formula & symmetry & theory & result \\
\hline
BaB$_6$ & No. 221 & DFT-r2SCAN & nearest neighbours (B–B) 1.76 Å; nearest neighbours (Ba–B) 3.14 Å \\
Ti$_3$Pd$_2$Zn$_2$ & No. 166 & DFT-r2SCAN & nearest neighbours (Ti–Ti) 2.54 Å; nearest neighbours (Pd–Zn) 2.63 Å \\
Ba$_2$Ag$_3$InBi$_4$ & No. 115 & r2SCAN+rVV10 & nearest neighbours (Ag–Bi) 2.80 Å; nearest neighbours (In–Bi) 3.00 Å; nearest neighbours (Ba–Bi) 3.82 Å \\
Mg3TiPd4 & P4/mmm & DFT-r2SCAN & nearest neighbours (Ti–Pd) 2.68 Å; nearest neighbours (Mg–Pd) 2.74 Å \\
Cs2NaMoBr6 & Fm-3m & r2SCAN+U+rVV10 & nearest neighbours (Mo–Br) 2.62 Å; nearest neighbours (Na–Br) 2.85 Å; nearest neighbours (Cs–Br) 3.87 Å \\
CeTbEr$_2$N$_4$ & No. 10 & DFT-r2SCAN & nearest neighbours (Er–N) 2.43 Å; nearest neighbours (Ce–N) 2.46 Å; nearest neighbours (Tb–N) 2.47 Å \\
Sc5CoPd2 & Pbam & DFT-r2SCAN & nearest neighbours (Sc–Co) 2.58 Å; nearest neighbours (Sc–Pd) 2.79 Å \\
Ba3PdIn & C2/m & DFT-r2SCAN & nearest neighbours (Pd–Pd) 3.01 Å; nearest neighbours (Ba–Pd) 3.13 Å; nearest neighbours (In–In) 3.45 Å; nearest neighbours (Ba–In) 3.64 Å \\
delta1-LiZnPO$_4$ & - & DFT-r2SCAN & nearest neighbours (P–O) 1.54 Å; nearest neighbours (Li–O) 1.95 Å; nearest neighbours (Zn–O) 1.95 Å \\
Mg$_2$CuGe$_2$ & No. 12 & DFT-r2SCAN & nearest neighbours (Cu–Ge) 2.39 Å; nearest neighbours (Mg–Ge) 2.80 Å \\
Ca$_2$GaSn & No. 38 & DFT-r2SCAN & nearest neighbours (Ga–Sn) 2.76 Å; nearest neighbours (Ca–Ga) 3.21 Å \\
Li$_3$TaS$_4$ & No. 215 & r2SCAN+rVV10 & nearest neighbours (Ta–S) 2.27 Å; nearest neighbours (Li–S) 2.51 Å \\
Sc2TiO5 & Cmcm & DFT-r2SCAN & nearest neighbours (Ti–O) 1.86 Å; nearest neighbours (Sc–O) 2.04 Å \\
La7Co2Bi3 & Cmmm & r2SCAN+rVV10 & nearest neighbours (La–Co) 2.49 Å; nearest neighbours (La–Bi) 3.49 Å \\
Zr$_4$C$_3$P & No. 166 & DFT-r2SCAN & nearest neighbours (Zr–C) 2.31 Å; nearest neighbours (Zr–P) 2.65 Å \\
C$_{10}$H$_8$Br$_2$HgN$_2$S$_2$ & No. 15 & r2SCAN+rVV10 & nearest neighbours (H–C) 1.08 Å; nearest neighbours (N–C) 1.33 Å; nearest neighbours (C–C) 1.38 Å; nearest neighbours (C–S) 1.77 Å; nearest neighbours (N–Hg) 2.44 Å; nearest neighbours (Hg–Br) 2.52 Å \\
Pt$_3$Cu$_5$ & No. 12 & DFT-r2SCAN & nearest neighbours (Pt–Cu) 2.58 Å; nearest neighbours (Cu–Cu) 2.60 Å \\
Sr$_6$As$_3$O$_2$ & No. 139 & r2SCAN+rVV10 & nearest neighbours (Sr–O) 2.39 Å; nearest neighbours (Sr–As) 3.18 Å \\
Bi$_7$Cu$_4$S$_{12}$ & No. 12 & DFT-r2SCAN & nearest neighbours (Cu–S) 2.22 Å; nearest neighbours (Bi–S) 2.60 Å \\
LiBiBO3 & P-1 & DFT-r2SCAN & nearest neighbours (B–O) 1.37 Å; nearest neighbours (Li–O) 1.87 Å; nearest neighbours (Bi–O) 2.23 Å \\
Li$_3$AlMo$_2$O$_6$(AsO$_4$)$_2$ & No. 2 & DFT-r2SCAN & nearest neighbours (As–O) 1.68 Å; nearest neighbours (Mo–O) 1.71 Å; nearest neighbours (Al–O) 1.86 Å; nearest neighbours (Li–O) 2.01 Å \\
Pr$_2$O$_2$(CO$_3$) & No. 63 & DFT-r2SCAN & nearest neighbours (C–O) 1.27 Å; nearest neighbours (Pr–O) 2.40 Å \\
C$_{18}$H$_{13}$Cl$_2$N$_3$OS & No. 2 & r2SCAN+rVV10 & nearest neighbours (C–S) 1.73 Å \\
NiIr3Ge4 & Pm & DFT-r2SCAN & nearest neighbours (Ni–Ge) 2.43 Å; nearest neighbours (Ir–Ge) 2.44 Å \\
Sr$_6$Pd$_3$Zn & No. 11 & DFT-r2SCAN & nearest neighbours (Pd–Zn) 2.59 Å; nearest neighbours (Pd–Pd) 2.85 Å; nearest neighbours (Sr–Pd) 3.00 Å \\
Sr$_2$FeAsO$_6$ & No. 225 & r2SCAN+U & nearest neighbours (As–O) 1.84 Å; nearest neighbours (Fe–O) 2.01 Å; nearest neighbours (Sr–O) 2.72 Å \\
LiRhS$_4$ & No. 14 & DFT-r2SCAN & nearest neighbours (S–S) 2.08 Å; nearest neighbours (Rh–S) 2.38 Å; nearest neighbours (Li–S) 2.44 Å \\
C12H6Cl2N4O5 & P-1 & r2SCAN+rVV10 & nearest neighbours (C–H) 1.08 Å; nearest neighbours (O–N) 1.22 Å; nearest neighbours (N–N) 1.28 Å; nearest neighbours (C–C) 1.38 Å; nearest neighbours (C–Cl) 1.72 Å \\
OsSb$_2$ & No. 58 & DFT-r2SCAN & nearest neighbours (Os–Sb) 2.65 Å \\
CsPbFe$_2$Cl$_8$ & No. 2 & r2SCAN+U+rVV10 & nearest neighbours (Fe–Cl) 2.22 Å; nearest neighbours (Pb–Cl) 2.87 Å; nearest neighbours (Cs–Cl) 3.46 Å \\
EuTiO3 & I4/mcm & DFT-r2SCAN & nearest neighbours (Ti–O) 1.96 Å; nearest neighbours (Eu–O) 2.54 Å \\
Sr$_2$GaSnSe$_5$ & No. 36 & r2SCAN+rVV10 & nearest neighbours (Ga–Se) 2.36 Å; nearest neighbours (Sn–Se) 2.66 Å; nearest neighbours (Sr–Se) 3.10 Å \\